Calculated properties

Crystal, Symmetry, Functional, Result
Y3Ni7B2, R-3m, DFT-r2SCAN, "unit-cell volume (hexagonal axes, Z = 3) 472.7 Å³"
W2ReO9, P-3m1, MACE-MPA-0 (machine-learned potential), unit-cell volume (12 atoms) 169.5 Å³
ZrPd2In, P63/mmc, PET-OMAD-S (machine-learned potential), unit-cell volume (Z = 2) 145.4 Å³; volume per atom 18.18 Å³
ScYC3N6, "Cm, #8", PET-OMat-S (machine-learned potential), unit-cell volume 266.2 Å³; number of atoms in the cell 22
alpha-SnO, -, revPBE, unit-cell volume 81.92 Å³; number of formula units Z 2
NiCo, "Fd-3m, #227", DFT-r2SCAN, unit-cell volume (32 atoms) 339.2 Å³
BiK2CsCl6, "C2/c, #15", r2SCAN+rVV10, unit-cell volume (Z = 8) 2467 Å³
Co7Li4O14, "C2/m, #12", r2SCAN+U, unit-cell volume 455.0 Å³; number of atoms in the cell 50